Task: estimate the r²SCAN result for europium-151 Mössbauer spectra of Eu2O4V (C2/m).
Answer: isomer shift against EuF3 (Eu) -8.7 mm/s

Task: estimate the r²SCAN+rVV10 result for europium-151 Mössbauer spectra of CsEuS2 (P6_3/mmc).
Answer: isomer shift against EuF3 (Eu) -2.1 mm/s

Q: What does r²SCAN give for the 151Eu Mössbauer spectrum of Eu3S4 (I-43d)?
A: The isomer shift against EuF3 (Eu) is -5.7 mm/s.

Q: What does r²SCAN give for europium-151 Mössbauer spectra of Cd2Eu4PbTl (P4/mmm)?
A: The isomer shift against EuF3 (Eu) is -8.6 mm/s, the quadrupole coupling (Eu) is 1.91 mm/s, the field gradient Vzz (Eu) is 1.52 ×10²¹ V/m² and the field gradient's asymmetry (Eu) is 0.41.

Q: What does r²SCAN+rVV10 give for europium-151 Mössbauer spectra of Bi3Cl3EuO4 (I4mm)?
A: The isomer shift against EuF3 (Eu) is -8.1 mm/s.